Computed values

Calculations on AlP2O6F (C2/c, No. 15) with r²SCAN yield an electrons per atom (filled shells, Al 3p) of 0.7, a band centre from the valence band top (filled shells, Al 3p) of -5.01 eV, an electrons per atom (filled shells, P 3p) of 1.1, a band centre from the valence band top (filled shells, P 3p) of -6.08 eV, an electrons per atom (filled shells, O 2p) of 5.0 and a band centre from the valence band top (filled shells, O 2p) of -3.37 eV.

Calculations on BaSn5Te7 (Cmcm, No. 63) with r²SCAN+rVV10 yield an electrons per atom (filled shells, Ba 5p) of 6.0, a band centre from the Fermi level (filled shells, Ba 5p) of -13.57 eV, an electrons per atom (filled shells, Sn 5s) of 1.8, a band centre from the Fermi level (filled shells, Sn 5s) of -6.33 eV, an electrons per atom (filled shells, Sn 5p) of 2.0 and an electrons per atom (filled shells, Te 5s) of 1.8.

With r²SCAN, we obtain for D03 CrFe3 an electrons per atom (filled shells, Cr 3d) of 5.1, a band centre from the Fermi level (filled shells, Cr 3d) of -2.90 eV, an electrons per atom (filled shells, Fe 3d) of 6.7 and a band centre from the Fermi level (filled shells, Fe 3d) of -2.99 eV.

With r²SCAN, we obtain for Mg4PdAu5 (C2/m, No. 12) an electrons per atom (filled shells, Pd 4d) of 9.6, a band centre from the Fermi level (filled shells, Pd 4d) of -2.77 eV, an electrons per atom (filled shells, Au 5d) of 9.8 and a band centre from the Fermi level (filled shells, Au 5d) of -4.94 eV.

Calculations on Fe7Ni2 (P-3m1) with r²SCAN yield an electrons per atom (filled shells, Fe 3d) of 6.7, a band centre from the Fermi level (filled shells, Fe 3d) of -2.87 eV, an electrons per atom (filled shells, Ni 3d) of 8.7 and a band centre from the Fermi level (filled shells, Ni 3d) of -3.16 eV.

Calculations on Sr3Mg2Bi4 (C2/m) with r²SCAN+rVV10 yield an electrons per atom (filled shells, Bi 6s) of 1.9, a band centre from the Fermi level (filled shells, Bi 6s) of -10.51 eV, an electrons per atom (filled shells, Bi 6p) of 4.6 and a band centre from the Fermi level (filled shells, Bi 6p) of -1.89 eV.

Calculations on Sc2Pt2GaAl3 (Cm) with r²SCAN yield an electrons per atom (filled shells, Ga 4p) of 2.5, a band centre from the Fermi level (filled shells, Ga 4p) of -3.28 eV, an electrons per atom (filled shells, Al 3p) of 2.3 and a band centre from the Fermi level (filled shells, Al 3p) of -3.38 eV.

Calculations on TlPb2SbO6 (C2/c, No. 15) with r²SCAN yield an electrons per atom (filled shells, Pb 6p) of 0.9, a band centre from the valence band top (filled shells, Pb 6p) of -2.86 eV, an electrons per atom (filled shells, Sb 5s) of 0.7, a band centre from the valence band top (filled shells, Sb 5s) of -8.02 eV, an electrons per atom (filled shells, Sb 5p) of 1.1 and a band centre from the valence band top (filled shells, Sb 5p) of -4.74 eV.

With r²SCAN, we obtain for La2Pd4Al5 (Fmmm, No. 69) an electrons per atom (filled shells, La 5d) of 2.1, a band centre from the Fermi level (filled shells, La 5d) of -2.22 eV, an electrons per atom (filled shells, La 4f) of 0.1, a band centre from the Fermi level (filled shells, La 4f) of -2.04 eV, an electrons per atom (filled shells, Pd 4d) of 9.3 and a band centre from the Fermi level (filled shells, Pd 4d) of -3.57 eV.

With r²SCAN, we obtain for V4AlC2As (P-6m2, No. 187) an electrons per atom (filled shells, V 3d) of 3.9, a band centre from the Fermi level (filled shells, V 3d) of -2.80 eV, an electrons per atom (filled shells, Al 3p) of 2.3, a band centre from the Fermi level (filled shells, Al 3p) of -3.31 eV, an electrons per atom (filled shells, C 2p) of 3.3 and a band centre from the Fermi level (filled shells, C 2p) of -4.66 eV.

With r²SCAN+rVV10, we obtain for Rb5KCl6 (C2/m, No. 12) an electrons per atom (filled shells, Rb 4p) of 6.0, a band centre from the valence band top (filled shells, Rb 4p) of -8.14 eV, an electrons per atom (filled shells, K 3p) of 6.0, a band centre from the valence band top (filled shells, K 3p) of -10.87 eV, an electrons per atom (filled shells, Cl 3p) of 5.8 and a band centre from the valence band top (filled shells, Cl 3p) of -0.34 eV.

With r²SCAN+U, we obtain for SrCoWO6 (C2) an electrons per atom (filled shells, Co 3d) of 6.9, a band centre from the valence band top (filled shells, Co 3d) of -3.24 eV, an electrons per atom (filled shells, W 5d) of 2.9, a band centre from the valence band top (filled shells, W 5d) of -4.18 eV, an electrons per atom (filled shells, O 2p) of 4.9 and a band centre from the valence band top (filled shells, O 2p) of -2.39 eV.